We ran r2SCAN+rVV10 on K₂MgH₄(001) grown on V₂MoO₈(100) and found that its work per unit area to separate the interface into two free surfaces is 1.27 J/m², its shortest nearest-neighbor distance across the interface is 1.86 angstrom and its interfacial dipole shift is -3.46 eV. When Sn(100) grown on tetragonal GeO₂(110) is calculated with r2SCAN+rVV10 (remark: this method failed a lab check: work of separation), the work per unit area to separate the interface into two free surfaces is 1.03 J/m². We ran r2SCAN+rVV10 on CoSi₂(111) grown on hexagonal C(0001) and found that its work per unit area to separate the interface into two free surfaces is 0.381 J/m², its shortest nearest-neighbor distance across the interface is 3.62 angstrom and its contact potential difference (CPD) is 0.923 eV. When ScAl₃N₄(010) [wurtzite (11-20)] grown on monoclinic HfZrO₄(10-2) [ferroelectric hafnia (210)] is calculated with r2SCAN+rVV10, the work per unit area to separate the interface into two free surfaces is 1.98 J/m², the shortest nearest-neighbor distance across the interface is 1.80 angstrom and the interfacial dipole shift is -0.24 eV. We ran r2SCAN+rVV10 on P63/mmc Os(10-10) on Pm-3m Ti3InN(100) and found that its work per unit area to separate the interface into two free surfaces is 5.26 J/m², its shortest nearest-neighbor distance across the interface is 2.36 angstrom and its contact potential difference (CPD) is 1.50 eV. When Fm-3m KI(100) on P-421m BaTe3(001) is calculated with r2SCAN+rVV10, the work per unit area to separate the interface into two free surfaces is 0.17 J/m², the shortest nearest-neighbor distance across the interface is 3.51 angstrom and the interfacial dipole shift is -0.35 eV. We ran r2SCAN+rVV10 on the RuAl(110)/Hf-terminated SrHfO₃(101) interface (remark: this method failed a lab check: a work of adhesion's change between two substrates) and found that its reversible work per unit area to separate the interface into two free surfaces is 1.68 J/m², its interfacial work of adhesion (bounded above by 2γ of the metal) is 1.68 J/m² and its wetting angle θ is 112 deg. We ran r2SCAN+rVV10 on TbHg(100) grown on Rb₂Se₃(010) (remark: this method failed a lab check: work of separation) and found that its work per unit area to separate the interface into two free surfaces is 0.79 J/m². When Cu(100) grown on ZnO₂H₂(101) is calculated with r2SCAN+rVV10 (remark: this method failed a lab check: work of separation), the work per unit area to separate the interface into two free surfaces is 0.798 J/m². We ran r2SCAN+rVV10 on Cs₂O(10-14) grown on InGaZnO₄(11-20) and found that its work per unit area to separate the interface into two free surfaces is 1.31 J/m², its shortest nearest-neighbor distance across the interface is 1.88 angstrom and its interfacial dipole shift is -3.44 eV. When Fm-3m Co(100) on Pna21 LiB3O5(100) is calculated with r2SCAN+rVV10 (remark: this method failed a lab check: work of separation), the work per unit area to separate the interface into two free surfaces is 0.63 J/m². When P4/nmm LiOH(001) on I4/mmm Ca4Bi2O(001) is calculated with r2SCAN+rVV10, the work per unit area to separate the interface into two free surfaces is 0.543 J/m², the shortest nearest-neighbor distance across the interface is 2.45 angstrom and the interfacial dipole shift is -3.26 eV. When R-3c Ti2O3(0001) on Fm-3m Cu(111) is calculated with r2SCAN+rVV10, the work per unit area to separate the interface into two free surfaces is 2.16 J/m², the shortest nearest-neighbor distance across the interface is 2.55 angstrom and the contact potential difference (CPD) is -1.41 eV. We ran r2SCAN+rVV10 on RuAl(110) on AlF3(10−10) (rhombohedral trifluoride structure) (remark: this method failed a lab check: a work of adhesion's change between two substrates) and found that its reversible work per unit area to separate the interface into two free surfaces is 0.84 J/m², its interfacial work of adhesion (bounded above by 2γ of the metal) is 0.84 J/m² and its wetting angle θ is 134 deg. When the NiAl(110)/CaF₂(111) interface is calculated with r2SCAN+rVV10 (remark: this method failed a lab check: a work of adhesion's change between two substrates), the reversible work per unit area to separate the interface into two free surfaces is 0.430 J/m², the interfacial work of adhesion (bounded above by 2γ of the metal) is 0.434 J/m² and the wetting angle θ is 142 deg. When GaF₃(10-14) grown on NaCl(110) is calculated with r2SCAN+rVV10, the work per unit area to separate the interface into two free surfaces is 0.785 J/m², the shortest nearest-neighbor distance across the interface is 2.21 angstrom and the interfacial dipole shift is 2.30 eV. We ran r2SCAN+rVV10 on NiBr₂(0001) grown on Mg₂Si(110) and found that its work per unit area to separate the interface into two free surfaces is 0.29 J/m², its shortest nearest-neighbor distance across the interface is 3.23 angstrom and its interfacial dipole shift is 0.76 eV. When CaTiO₃(010) grown on LiCoO₂(10-14) is calculated with r2SCAN+rVV10, the work per unit area to separate the interface into two free surfaces is 2.41 J/m², the shortest nearest-neighbor distance across the interface is 1.89 angstrom and the interfacial dipole shift is 0.18 eV. We ran r2SCAN+rVV10 on PtGe(001) grown on WO₃(001) (remark: this method failed a lab check: work of separation) and found that its work per unit area to separate the interface into two free surfaces is 0.702 J/m². When P4mm PbTiO3(100) on F-43m ZnTe(110) is calculated with r2SCAN+rVV10, the work per unit area to separate the interface into two free surfaces is 0.51 J/m², the shortest nearest-neighbor distance across the interface is 1.99 angstrom and the interfacial dipole shift is -0.51 eV. We ran r2SCAN+rVV10 on LaMg₂(100) grown on ScAl₃(100) and found that its work per unit area to separate the interface into two free surfaces is 2.03 J/m², its shortest nearest-neighbor distance across the interface is 2.83 angstrom and its contact potential difference (CPD) is -1.54 eV. We ran r2SCAN+rVV10 on the Ir(001)/CaO(001) interface (remark: this method failed a lab check: a work of adhesion's change between two substrates) and found that its reversible work per unit area to separate the interface into two free surfaces is 1.25 J/m², its interfacial work of adhesion (bounded above by 2γ of the metal) is 1.25 J/m² and its wetting angle θ is 130 deg. We ran r2SCAN+rVV10 on PtCoO₂(01-12) grown on CdTe(110) (remark: this method failed a lab check: work of separation) and found that its work per unit area to separate the interface into two free surfaces is 0.644 J/m². When the Ga(010)/ZrSiO₄(101) interface is calculated with r2SCAN+rVV10 (remark: this method failed a lab check: a work of adhesion's change between two substrates), the reversible work per unit area to separate the interface into two free surfaces is 1.07 J/m², the interfacial work of adhesion (bounded above by 2γ of the metal) is 1.07 J/m² and the wetting angle θ is 101 deg.